Calculated properties

| compound | symmetry | method | result |
|---|---|---|---|
| trigonal KLaPbF6 | P3 | hybrid DFT (HSE06) | cell volume V 143.0 Å³; number of atoms in the cell 9 |
| RbBaCO3F | P-6m2 | vdW-DF3-opt2 | cell volume V (Z = 1) 132.7 Å³; volume per atom 18.96 Å³ |
| rhombohedral CsFe4As2 | R-3m | DFT (r2SCAN) | cell volume V (hexagonal axes) 412.9 Å³; number of atoms in the cell 21; volume per atom 19.66 Å³ |
| orthorhombic MnSnO2Br2 | Pmm2 | rev-vdW-DF2 | cell volume V (Z = 1) 120.8 Å³ |